Computed values

Within at 0 K, r2SCAN+rVV10, zincblende ZnSe (F4̄3m, No. 216) is found to have a maximum clamped Pockels coefficient r^S of 2.68 pm/V, a constant-strain EO figure of merit n³r in the most favorable direction of 43.3 pm/V and a largest clamped electro-optic figure of merit n³r/ε with ε along the field of 4.66 pm/V.

Within at 0 K, the Pockels tensor, CsCN₃H₄ (Pnma, No. 62) is found to have a maximum clamped Pockels coefficient r^S of 0.00 pm/V, a largest clamped electro-optic figure of merit n³r/ε with ε along the field of 0.00 pm/V and a constant-strain EO figure of merit n³r in the most favorable direction of 0.0 pm/V.

Within at 0 K, r2SCAN, Al2 Li3 Nb3 O12 (R3, No. 146) is found to have a maximum clamped Pockels coefficient r^S of 23.18 pm/V, a constant-strain EO figure of merit n³r in the most favorable direction of 240.4 pm/V and a largest clamped electro-optic figure of merit n³r/ε with ε along the field of 6.76 pm/V.

Ba2 F4 Mo1 O3 (Cc, No. 9) was studied in at 0 K, r2SCAN, where its maximum clamped Pockels coefficient r^S equals 22.97 pm/V, its constant-strain EO figure of merit n³r in the most favorable direction equals 150.0 pm/V and its largest clamped electro-optic figure of merit n³r/ε with ε along the field equals 7.83 pm/V.

Mg2 N3 Nb1 (Cc, No. 9) was studied in at 0 K, r2SCAN+rVV10, where its maximum clamped Pockels coefficient r^S equals 20.02 pm/V, its constant-strain EO figure of merit n³r in the most favorable direction equals 438.2 pm/V and its largest clamped electro-optic figure of merit n³r/ε with ε along the field equals 15.15 pm/V.

O7 Sb2 W1 (Pc, No. 7) was studied in at 0 K, r2SCAN, where its maximum clamped Pockels coefficient r^S equals 17.94 pm/V, its constant-strain EO figure of merit n³r in the most favorable direction equals 218.1 pm/V and its largest clamped electro-optic figure of merit n³r/ε with ε along the field equals 9.30 pm/V.

Bi1 O6 Rb1 Ti2 (P4mm, No. 99) was studied in at 0 K, PBEsol, where its maximum clamped Pockels coefficient r^S equals 32.92 pm/V, its largest n³r at constant strain equals 458.4 pm/V and its largest clamped electro-optic figure of merit n³r/ε with ε along the field equals 13.46 pm/V.

F6 Na1 Sb1 Sr1 (P3, No. 143) was studied in at 0 K, r2SCAN, where its maximum clamped Pockels coefficient r^S equals 6.05 pm/V, its constant-strain EO figure of merit n³r in the most favorable direction equals 24.4 pm/V and its largest clamped electro-optic figure of merit n³r/ε with ε along the field equals 1.96 pm/V.

Ga2 O8 Sr3 Ti1 (P2₁, No. 4) was studied in at 0 K, r2SCAN, where its maximum clamped Pockels coefficient r^S equals 1.03 pm/V, its constant-strain EO figure of merit n³r in the most favorable direction equals 8.5 pm/V and its largest clamped electro-optic figure of merit n³r/ε with ε along the field equals 0.39 pm/V.

wurtzite ZnS (P63mc) was studied in at 0 K, r2SCAN+rVV10, where its maximum clamped Pockels coefficient r^S equals 1.84 pm/V, its constant-strain EO figure of merit n³r in the most favorable direction equals 23.6 pm/V and its largest clamped electro-optic figure of merit n³r/ε with ε along the field equals 2.74 pm/V.

Ba2 In2 O5 (Ima2, No. 46) was studied in at 0 K, r2SCAN, where its maximum clamped Pockels coefficient r^S equals 2.58 pm/V, its constant-strain EO figure of merit n³r in the most favorable direction equals 21.5 pm/V and its largest clamped electro-optic figure of merit n³r/ε with ε along the field equals 1.28 pm/V.

Ge1 K1 S4 Y1 (P2₁, No. 4) was studied in at 0 K, r2SCAN+rVV10, where its maximum clamped Pockels coefficient r^S equals 3.67 pm/V, its largest n³r at constant strain equals 38.6 pm/V and its constant-strain n³r normalised by the permittivity along the field for the most favourable direction equals 3.58 pm/V.

Na3 S3 Se1 V1 (Cmc2₁, No. 36) was studied in at 0 K, r2SCAN+rVV10, where its maximum clamped Pockels coefficient r^S equals 10.44 pm/V, its largest n³r at constant strain equals 139.2 pm/V and its constant-strain n³r normalised by the permittivity along the field for the most favourable direction equals 11.68 pm/V.

Within at 0 K, r2SCAN, Cl1 Cs1 O3 (R3m, No. 160) is found to have a maximum clamped Pockels coefficient r^S of 2.69 pm/V, a constant-strain EO figure of merit n³r in the most favorable direction of 10.5 pm/V and a largest clamped electro-optic figure of merit n³r/ε with ε along the field of 1.95 pm/V.

Al2 Ba3 F12 (Pnnm, No. 58) was studied in at 0 K, the Pockels tensor, where its maximum clamped Pockels coefficient r^S equals 0.00 pm/V, its largest clamped electro-optic figure of merit n³r/ε with ε along the field equals 0.00 pm/V and its constant-strain EO figure of merit n³r in the most favorable direction equals 0.0 pm/V.

La1 O6 Ti1 V1 (Pna2₁, No. 33) was studied in at 0 K, r2SCAN, where its maximum clamped Pockels coefficient r^S equals 14.61 pm/V, its constant-strain EO figure of merit n³r in the most favorable direction equals 188.9 pm/V and its largest clamped electro-optic figure of merit n³r/ε with ε along the field equals 9.32 pm/V.

Within at 0 K, r2SCAN, Be7NbO9F (C2) is found to have a maximum clamped Pockels coefficient r^S of 5.26 pm/V, a largest clamped electro-optic figure of merit n³r/ε with ε along the field of 1.58 pm/V and a constant-strain EO figure of merit n³r in the most favorable direction of 35.9 pm/V.

Ag2HgBr4 (I-4) was studied in at 0 K, r2SCAN, where its maximum clamped Pockels coefficient r^S equals 16.07 pm/V, its constant-strain EO figure of merit n³r in the most favorable direction equals 137.4 pm/V and its largest clamped electro-optic figure of merit n³r/ε with ε along the field equals 13.96 pm/V.

Ba2 Br3 Cd1 I3 (P31m, No. 157) was studied in at 0 K, r2SCAN+rVV10, where its maximum clamped Pockels coefficient r^S equals 3.78 pm/V, its constant-strain EO figure of merit n³r in the most favorable direction equals 35.5 pm/V and its largest clamped electro-optic figure of merit n³r/ε with ε along the field equals 2.64 pm/V.

Within at 0 K, r2SCAN, Ag1 Ga1 Se4 Si1 (I4̄, No. 82) is found to have a maximum clamped Pockels coefficient r^S of 5.17 pm/V, a largest n³r at constant strain of 86.6 pm/V and a constant-strain n³r normalised by the permittivity along the field for the most favourable direction of 9.38 pm/V.

Within at 0 K, r2SCAN+rVV10, defect chalcopyrite HgAl₂Te₄ is found to have a maximum clamped Pockels coefficient r^S of 7.15 pm/V, a largest n³r at constant strain of 169.9 pm/V and a constant-strain n³r normalised by the permittivity along the field for the most favourable direction of 14.16 pm/V.

Within at 0 K, r2SCAN, Ba2ScHO3 (I4mm) is found to have a maximum clamped Pockels coefficient r^S of 3.29 pm/V, a constant-strain EO figure of merit n³r in the most favorable direction of 26.9 pm/V and a largest clamped electro-optic figure of merit n³r/ε with ε along the field of 1.60 pm/V.

lithium niobate-type ZnGeO₃ was studied in at 0 K, r2SCAN, where its maximum clamped Pockels coefficient r^S equals 0.54 pm/V, its constant-strain EO figure of merit n³r in the most favorable direction equals 4.7 pm/V and its largest clamped electro-optic figure of merit n³r/ε with ε along the field equals 0.25 pm/V.

B3 Cd5 F1 O9 (Cm, No. 8) was studied in at 0 K, r2SCAN, where its maximum clamped Pockels coefficient r^S equals 3.01 pm/V, its constant-strain EO figure of merit n³r in the most favorable direction equals 19.9 pm/V and its largest clamped electro-optic figure of merit n³r/ε with ε along the field equals 1.71 pm/V.

Cd1 O6 Pb2 W1 (R3, No. 146) was studied in at 0 K, r2SCAN, where its maximum clamped Pockels coefficient r^S equals 12.96 pm/V, its largest n³r at constant strain equals 175.8 pm/V and its constant-strain n³r normalised by the permittivity along the field for the most favourable direction equals 4.80 pm/V.

Within at 0 K, r2SCAN, K1 Li1 S2 Zn1 (I4̄m2, No. 119) is found to have a maximum clamped Pockels coefficient r^S of 1.35 pm/V, a largest clamped electro-optic figure of merit n³r/ε with ε along the field of 1.45 pm/V and a constant-strain EO figure of merit n³r in the most favorable direction of 11.8 pm/V.

Within at 0 K, r2SCAN, Na2Nb4O11 (P1) is found to have a maximum clamped Pockels coefficient r^S of 102.96 pm/V, a largest n³r at constant strain of 1124.7 pm/V and a constant-strain n³r normalised by the permittivity along the field for the most favourable direction of 14.91 pm/V.